formula & symmetry & method & result \\
\hline
InMg2BiO6 & R3, No. 146 & DFT (r2SCAN) & rms displacement along one axis (Bi, 0 K) 2.6 pm; rms displacement along one axis (Bi, 300 K) 5.5 pm \\
3R-molybdenum sulfide selenide & R3m, No. 160 & DFT (r2SCAN) & rms displacement along one axis (S, 0 K) 4.5 pm; rms displacement along one axis (S, 300 K) 7.6 pm; rms displacement along one axis (Se, 0 K) 3.7 pm; rms displacement along one axis (Se, 300 K) 7.5 pm; rms displacement along one axis (Mo, 0 K) 3.2 pm; rms displacement along one axis (Mo, 300 K) 6.6 pm \\
orthorhombic CaTiO3 & Pnma & DFT (r2SCAN) & rms displacement along one axis (O, 0 K) 5.6 pm; rms displacement along one axis (O, 300 K) 7.8 pm; rms displacement along one axis (Ca, 0 K) 4.9 pm; rms displacement along one axis (Ca, 300 K) 8.3 pm; rms displacement along one axis (Ti, 0 K) 3.9 pm; rms displacement along one axis (Ti, 300 K) 6.5 pm \\
BeAg2GeS4 & I-4, No. 82 & DFT (r2SCAN) & rms displacement along one axis (Be, 0 K) 7.1 pm; rms displacement along one axis (Be, 300 K) 10.9 pm; rms displacement along one axis (S, 0 K) 5.2 pm; rms displacement along one axis (S, 300 K) 10.7 pm; rms displacement along one axis (Ge, 0 K) 4.1 pm; rms displacement along one axis (Ge, 300 K) 9.2 pm \\
geikielite (magnesium metatitanate) & - & DFT (r2SCAN) & rms displacement along one axis (O, 0 K) 5.2 pm; rms displacement along one axis (O, 300 K) 7.0 pm; rms displacement along one axis (Mg, 0 K) 5.0 pm; rms displacement along one axis (Mg, 300 K) 7.1 pm; rms displacement along one axis (Ti, 0 K) 3.8 pm; rms displacement along one axis (Ti, 300 K) 6.0 pm \\
AlGa3O6 & R-3, No. 148 & DFT (r2SCAN) & rms displacement along one axis (O, 0 K) 4.9 pm; rms displacement along one axis (O, 300 K) 6.2 pm; rms displacement along one axis (Al, 0 K) 4.2 pm; rms displacement along one axis (Al, 300 K) 5.8 pm; rms displacement along one axis (Ga, 0 K) 3.5 pm; rms displacement along one axis (Ga, 300 K) 5.7 pm \\
Ti2ZrPb3O9 & Cm, No. 8 & DFT (r2SCAN) & rms displacement along one axis (O, 0 K) 6.1 pm; rms displacement along one axis (O, 300 K) 9.7 pm; rms displacement along one axis (Ti, 0 K) 3.9 pm; rms displacement along one axis (Ti, 300 K) 7.1 pm; rms displacement along one axis (Zr, 0 K) 3.3 pm; rms displacement along one axis (Zr, 300 K) 6.7 pm \\